Calculated properties

* LiSc2NbO6 (R3): MACE-MPA-0 (machine-learned potential) lowest optical phonon frequency at Γ (imaginary shown as negative) 133.3 cm^-1